First-principles data

1. Ti6SnPb (F4_132), 2 + 2 superlattice: DFT-PBEsol ΔE_f -0.25 eV atom⁻¹
2. V5FeRu4 (P4/mmm): DFT-r2SCAN ΔE_f -0.26 eV atom⁻¹
3. VGeO2 (R-3m): BEEF-vdW (remark: doubtful: it includes the strain energy of another functional's geometry) ΔE_f -1.64 eV atom⁻¹
4. MnPt5Zn4 (P4/mmm): r2SCAN+rVV10 ΔE_f -0.64 eV atom⁻¹
5. Cs4KCuO2Te (P4/mmm): SevenNet-l3i5 (machine-learned potential) ΔE_f -1.05 eV atom⁻¹
6. YSi3 (I4/mmm): DFT-HSE06 ΔE_f -0.36 eV atom⁻¹
7. MgPt2Al5 (Immm): DFT-r2SCAN ΔE_f -0.67 eV atom⁻¹
8. Zr6ScGa2P3 (C2/m): DFT-PBEsol ΔE_f -0.81 eV atom⁻¹
9. CuAl4GaO8 (R3m): DFT-HSE06 ΔE_f -2.55 eV atom⁻¹
10. CaYPd4Ga2 (P-6m2): TM ΔE_f -0.75 eV atom⁻¹
11. Zr4GaC2P (P-6m2): DFT-r2SCAN ΔE_f -1.03 eV atom⁻¹
12. Cs2CuNbSe4 (Fddd): rev-vdW-DF2 ΔE_f -1.00 eV atom⁻¹
13. PdSn6 (P4/mmm): TPSS (remark: doubtful: it includes the strain energy of another functional's geometry) ΔE_f -0.16 eV atom⁻¹
14. CHO (P-1): r2SCAN+rVV10 ΔE_f -0.77 eV atom⁻¹
15. SrPd (R-3m): DFT-PBEsol ΔE_f -0.44 eV atom⁻¹
16. TaNbRu4Rh2 (P4/mmm): DFT-PBEsol ΔE_f -0.30 eV atom⁻¹
17. Sr2Co2O5 (Ima2): B3LYP ΔE_f -2.18 eV atom⁻¹
18. ZnGaAlS4 (I-4): r2SCAN+rVV10 ΔE_f -1.04 eV atom⁻¹
19. Y5Si3H (P63/mcm): DFT-r2SCAN ΔE_f -0.80 eV atom⁻¹
20. AgCd2GaTe4 (I-42m): HSE06+D3 ΔE_f -0.38 eV atom⁻¹
21. MnPdP (P-62m): DFT-r2SCAN ΔE_f -0.49 eV atom⁻¹
22. Fe3P (I-4): LAK ΔE_f -0.16 eV atom⁻¹ [observed: formation enthalpy = -39.1 kcal/mol (298 K)]
23. TaW2 (Fd-3m): DFT-r2SCAN ΔE_f 0.07 eV atom⁻¹
24. CoNi9Sb2 (P4/mmm): DFT-r2SCAN ΔE_f -0.04 eV atom⁻¹